Calculated properties

Formula; Space group; System; Theory; Remark; Result
Sr2Pt(OH)8; P21/c, #14; lithium at the strontium position; r2SCAN with HSE06 band edges; further charges may be stable; luminescence band width at 300 K for capture of an electron by the defect with charge 0 0.79 eV
Sn3Pb3Se2Te4; Cm, #8; -; SCAN; doubtful: it includes the strain energy of another functional's geometry; ΔHf -0.36 eV per atom
Na3SmBr6; R-3, #148; hafnium at the samarium position; r2SCAN+rVV10 with HSE06 band edges; -; "zero-phonon line (ZPL) for hole capture at q = 0 3.91 eV; lattice reorganization energy λ (h⁺ capture, initial q = 0) 0.70 eV; average phonon energy ⟨ħω⟩ for hole trapping at a defect of charge 0 23 meV; Huang–Rhys factor S (lower bound, hole capture, q = 0) 31.0; classical energy barrier for hole capture by multiphonon emission at charge 0 3.67 eV; free-to-bound emission peak (radiative hole capture, initial q = 0) 3.21 eV"
Sb3O4Cl; P2/c, #13; -; r2SCAN meta-GGA; -; static dielectric constant 48.3